r2SCAN predicts that Rb$_{2}$Bi$_{2}$(SeO$_{3}$)$_{3}$F$_{2}$ (Cm, #8) has a powder SHG coefficient of 2.53 pm/V, a max. d$_{SHG}$ (all polarizations parallel) of 4.47 pm/V and a Miller's ratio of 0.151 pm/V. r2SCAN predicts that CaAgRhF$_{6}$ (P4$_{2}$nm, #102) has a powder SHG coefficient of 11.2 pm/V, a max. d$_{SHG}$ (all polarizations parallel) of 13.1 pm/V and a Miller's ratio of 1.710 pm/V. r2SCAN predicts that Zn$_{4}$P$_{6}$ON$_{12}$ (I$\bar{4}$3m, #217) has a powder SHG coefficient of 2.47 pm/V, a max. d$_{SHG}$ (all polarizations parallel) of 3.38 pm/V, an optical refractive index of 2.035 and a Miller's ratio of 0.080 pm/V. r2SCAN gives Ag$_{2}$MgGeS$_{4}$ (Pmn2$_{1}$, #31) a powder SHG coefficient of 7.01 pm/V, a max. d$_{SHG}$ (all polarizations parallel) of 15.8 pm/V and a Miller's ratio of 0.072 pm/V. r2SCAN gives CuCo$_{4}$GaS$_{8}$ (F$\bar{4}$3m, #216) a powder SHG coefficient of 23.3 pm/V, a max. d$_{SHG}$ (all polarizations parallel) of 31.9 pm/V, an optical refractive index of 3.743 and a Miller's ratio of 0.011 pm/V. r2SCAN predicts that BaAlGeH (P3m1) has a powder SHG coefficient of 144 pm/V, a max. d$_{SHG}$ (all polarizations parallel) of 277 pm/V and a Miller's ratio of 0.099 pm/V. r2SCAN predicts that orthorhombic AgInS$_{2}$ has a powder SHG coefficient of 6.92 pm/V, a max. d$_{SHG}$ (all polarizations parallel) of 14.7 pm/V and a Miller's ratio of 0.043 pm/V. r2SCAN gives Na$_{2}$PdSe$_{2}$ (Cmc2$_{1}$, #36) a powder SHG coefficient of 37.6 pm/V, a max. d$_{SHG}$ (all polarizations parallel) of 67.7 pm/V and a Miller's ratio of 0.153 pm/V. r2SCAN gives Cs$_{4}$Au$_{6}$S$_{5}$ (P31m, #157) a powder SHG coefficient of 3.45 pm/V, a max. d$_{SHG}$ (all polarizations parallel) of 8.01 pm/V and a Miller's ratio of 0.088 pm/V. r2SCAN predicts that La$_{2}$Cu$_{2}$O$_{2}$TeSe (P4mm, #99) has a powder SHG coefficient of 2.75 pm/V, a max. d$_{SHG}$ (all polarizations parallel) of 3.38 pm/V and a Miller's ratio of 0.010 pm/V. r2SCAN predicts that Ag$_{2}$MgSiSe$_{3}$S (Cm, #8) has a powder SHG coefficient of 6.44 pm/V, a max. d$_{SHG}$ (all polarizations parallel) of 9.28 pm/V and a Miller's ratio of 0.052 pm/V. r2SCAN predicts that BaAg$_{2}$SnSeS$_{3}$ (P1, #1) has a powder SHG coefficient of 8.58 pm/V, a max. d$_{SHG}$ (all polarizations parallel) of 13.8 pm/V and a Miller's ratio of 0.055 pm/V. r2SCAN predicts that ZnSe (R3m, #160) has a powder SHG coefficient of 13.4 pm/V, a max. d$_{SHG}$ (all polarizations parallel) of 25.3 pm/V and a Miller's ratio of 0.089 pm/V. r2SCAN gives Lu(CH3ON)2(HCO2)3 (C2) a powder SHG coefficient of 0.24 pm/V, a max. d$_{SHG}$ (all polarizations parallel) of 0.37 pm/V and a Miller's ratio of 0.060 pm/V. r2SCAN predicts that AgAl$_{5}$Se$_{8}$ (P$\bar{4}$2m, #111) has a powder SHG coefficient of 7.40 pm/V, a max. d$_{SHG}$ (all polarizations parallel) of 10.1 pm/V and a Miller's ratio of 0.074 pm/V. r2SCAN gives InAlN2 (I-42d) a powder SHG coefficient of 1.20 pm/V, a max. d$_{SHG}$ (all polarizations parallel) of 1.64 pm/V and a Miller's ratio of 0.012 pm/V. r2SCAN gives MgScO(BO$_{3}$) (Pmc2$_{1}$, #26) a powder SHG coefficient of 1.22 pm/V, a max. d$_{SHG}$ (all polarizations parallel) of 1.89 pm/V and a Miller's ratio of 0.101 pm/V. r2SCAN predicts that BiCuMo2O8 (P1) has a powder SHG coefficient of 33.3 pm/V, a max. d$_{SHG}$ (all polarizations parallel) of 69.2 pm/V and a Miller's ratio of 0.128 pm/V. r2SCAN predicts that Ag2SiSe3 (Cmc21) has a powder SHG coefficient of 26.2 pm/V, a max. d$_{SHG}$ (all polarizations parallel) of 29.7 pm/V and a Miller's ratio of 0.091 pm/V. r2SCAN gives Ga$_{2}$SiS (I$\bar{4}$2d, #122) a powder SHG coefficient of 60.2 pm/V, a max. d$_{SHG}$ (all polarizations parallel) of 82.2 pm/V and a Miller's ratio of 0.077 pm/V.